Calculated properties

UB4 (space group P4/mbm) was studied in AM05, where its volume of the unit cell (Z = 4) equals 189.4 Å³. Within r2SCAN, FeB-type YNi is found to have a unit cell volume (8 atoms) of 160.6 Å³. Within PET-MAD-S 1.6 (machine-learned potential), In2TeS (space group Fdd2) is found to have a cell volume V (64 atoms) of 1885 Å³. ordered Si2.5Ge1.5C (space group R3m, rhombohedral) was studied in PET-OMAD-S (machine-learned potential), where its conventional cell volume (hexagonal axes) equals 490.1 Å³ and its number of atoms in the cell equals 30. Cd2 Mg2 S3 Se1 (space group Pmmm, orthorhombic) was studied in r2SCAN, where its cell volume V equals 158.9 Å³, its number of formula units Z equals 1 and its volume per atom equals 19.86 Å³. Within PBE, Cs1 Li1 Nb2 O6 (space group R3m, rhombohedral) is found to have a cell volume (hexagonal axes) of 427.5 Å³ and a number of formula units Z of 3. antiperovskite Ba3SnO (space group Pm-3m, cubic) was studied in r2SCAN, where its unit cell volume (5 atoms) equals 163.6 Å³. LaMoN3 (space group Ama2) was studied in HSE06, where its unit cell volume (20 atoms) equals 322.1 Å³ and its volume per atom equals 16.10 Å³.